Calculated properties

We ran DFT-r2SCAN on La2Cr2C3 (C2/m, no. 12) and found that its unit cell volume is 213.1 Å³ and its number of atoms in the cell is 14.

We ran r2SCAN+U on AlVWO6 (P42nm, no. 102) and found that its unit cell volume is 182.3 Å³ and its number of formula units Z is 2.

When Nb2Pt3 (Immm) is calculated with DFT-r2SCAN, the unit cell volume (10 atoms) is 160.5 Å³.

We ran DFT-r2SCAN on CaMo2As2 (P-6m2, no. 187) and found that its unit cell volume (Z = 3) is 340.7 Å³.

We ran DFT-PBEsol on Ta2PtPd (Cmmm, no. 65) and found that its unit cell volume (Z = 2) is 126.6 Å³.

When FeCo6Ga3 (P21/m, no. 11) is calculated with DFT-PBEsol, the unit cell volume is 224.4 Å³, the number of atoms in the cell is 20 and the volume per atom is 11.22 Å³.

We ran r2SCAN+D3(BJ) on Zn2AuCu (P4/mmm, no. 123) and found that its unit cell volume (Z = 1) is 55.03 Å³ and its volume per atom is 13.76 Å³.

When SnGe4C (P21, no. 4) is calculated with DFT-PBEsol, the unit cell volume is 237.5 Å³ and the number of atoms in the cell is 12.

When In2Au2O3Te3 (C2, no. 5) is calculated with DFT-PBE, the unit cell volume (20 atoms) is 459.2 Å³ and the volume per atom is 22.96 Å³.

When BeHg3S2Se2 (R3m) is calculated with DFT-r2SCAN, the unit cell volume (hexagonal axes, 24 atoms) is 592.6 Å³.

When RbLiCdO2 (C2/m, no. 12) is calculated with MACE-MPA-0 (machine-learned potential), the unit cell volume is 343.1 Å³ and the number of atoms in the cell is 20.

When Lu2AuAlSe5 (P3m1, no. 156) is calculated with rev-vdW-DF2, the unit cell volume (Z = 1) is 213.7 Å³ and the volume per atom is 23.74 Å³.

When ZrSnSiGeO8 (I-4m2) is calculated with BLYP, the unit cell volume (Z = 2) is 292.7 Å³ and the volume per atom is 12.19 Å³.

When Mg2Cd2TeSe3 (R3m, no. 160) is calculated with DFT-PBE, the unit cell volume (hexagonal axes) is 736.0 Å³ and the number of formula units Z is 3.

When Pt4GaSn (P4/mmm, no. 123) is calculated with MACE-MPA-0 (machine-learned potential), the unit cell volume (Z = 1) is 109.9 Å³.

We ran LC-ωPBE on BaAu2SnTe4 (I222, no. 23) and found that its unit cell volume is 561.0 Å³ and its number of formula units Z is 2.

We ran DFT-r2SCAN on SrIr3Ga2 (P6/mmm, no. 191) and found that its unit cell volume is 106.2 Å³ and its number of formula units Z is 1.

When Hg2Zn2Se2TeS (P3m1, no. 156) is calculated with optB88-vdW, the unit cell volume is 222.0 Å³ and the number of formula units Z is 1.

When TiS3 (P21/m, no. 11) is calculated with PBE+D3(BJ), the unit cell volume is 142.1 Å³ and the number of formula units Z is 2.

We ran DFT-PBEsol on LaNi2Si (R-3m, no. 166) and found that its unit cell volume (hexagonal axes) is 203.1 Å³, its number of atoms in the cell is 12 and its volume per atom is 16.92 Å³.

When Mg2C3 (Pnnm) is calculated with DFT-r2SCAN, the unit cell volume is 125.3 Å³, the number of formula units Z is 2 and the volume per atom is 12.53 Å³.

We ran DFT-PBEsol on Cu2ZnSnS4 (I-42m, no. 121) and found that its unit cell volume is 310.9 Å³ and its number of atoms in the cell is 16.

When Pb2YSbO6 (P2/c, no. 13) is calculated with DFT-r2SCAN, the unit cell volume (Z = 4) is 579.6 Å³.

When Mn5Rh (Amm2, no. 38) is calculated with DFT-r2SCAN, the unit cell volume (Z = 2) is 132.1 Å³.